DFT results

Compound  Space group  Theory  Result
SnZnMg14  P-6m2  r2SCAN  plasma frequency 5.39 eV; rms Fermi velocity 8.03 ×10⁵ m/s; resistivity times mean free path 14.2 ×10⁻¹⁶ Ω m²; lowest plasma frequency 5.25 eV; highest plasma frequency 5.66 eV; resistivity times mean free path along best axis 13.1 ×10⁻¹⁶ Ω m²
IrMn2Sr3O9  P-3m1  r2SCAN+U  plasma frequency 1.79 eV; rms Fermi velocity 2.20 ×10⁵ m/s; resistivity times mean free path 40.4 ×10⁻¹⁶ Ω m²; lowest plasma frequency 1.37 eV; highest plasma frequency 1.97 eV; resistivity times mean free path along best axis 33.2 ×10⁻¹⁶ Ω m²
Y3BS2  Fddd  r2SCAN  plasma frequency 1.10 eV; rms Fermi velocity 2.32 ×10⁵ m/s; resistivity times mean free path 111 ×10⁻¹⁶ Ω m²; lowest plasma frequency 0.94 eV; highest plasma frequency 1.20 eV; resistivity times mean free path along best axis 91.1 ×10⁻¹⁶ Ω m²
ZrNiCu  I4mm  r2SCAN  plasma frequency 4.33 eV; rms Fermi velocity 5.01 ×10⁵ m/s; resistivity times mean free path 13.7 ×10⁻¹⁶ Ω m²; lowest plasma frequency 3.79 eV; highest plasma frequency 4.57 eV; resistivity times mean free path along best axis 12.5 ×10⁻¹⁶ Ω m²
Ba6SbI5  C2/m  r2SCAN+rVV10  plasma frequency 3.59 eV; rms Fermi velocity 6.27 ×10⁵ m/s; resistivity times mean free path 25.1 ×10⁻¹⁶ Ω m²; lowest plasma frequency 3.54 eV; highest plasma frequency 3.67 eV; resistivity times mean free path along best axis 24.1 ×10⁻¹⁶ Ω m²
ZnMnN  R3m  r2SCAN  plasma frequency 3.23 eV; rms Fermi velocity 3.56 ×10⁵ m/s; resistivity times mean free path 17.7 ×10⁻¹⁶ Ω m²; lowest plasma frequency 2.10 eV; highest plasma frequency 3.67 eV; resistivity times mean free path along best axis 13.9 ×10⁻¹⁶ Ω m²
Ba4GaNb3O12  Im-3m  r2SCAN  plasma frequency 1.91 eV; rms Fermi velocity 2.71 ×10⁵ m/s; resistivity times mean free path 39.5 ×10⁻¹⁶ Ω m²; spin polarisation of current 98 %
Zr2FeGe2  P4/mbm  r2SCAN  plasma frequency 2.53 eV; rms Fermi velocity 3.72 ×10⁵ m/s; resistivity times mean free path 31.4 ×10⁻¹⁶ Ω m²; lowest plasma frequency 2.14 eV; highest plasma frequency 2.70 eV; resistivity times mean free path along best axis 27.8 ×10⁻¹⁶ Ω m²